SrMo6S8 (space group R-3) | r2SCAN | percent expansion of the a axis for 1% volume expansion: 0.43 | axial strain ε$_c$ (%) at a volume strain of 1%: 0.14
Sr5Ga6O14 (space group P21/c) | r2SCAN | percent expansion of the a axis for 1% volume expansion: 0.37 | percent change in lattice parameter b per 1% change in volume: 0.26 | axial strain ε$_c$ (%) at a volume strain of 1%: 0.39
InAlSb$_2$ (indium aluminum antimonide) (space group No. 160) | r2SCAN+rVV10 | percent expansion of the a axis for 1% volume expansion: 0.34 | axial strain ε$_c$ (%) at a volume strain of 1%: 0.32
barium hexahydroxocuprate(II) (space group P2$_1$/c, monoclinic) | r2SCAN | percent expansion of the a axis for 1% volume expansion: 0.43 | percent change in lattice parameter b per 1% change in volume: 0.25 | axial strain ε$_c$ (%) at a volume strain of 1%: 0.28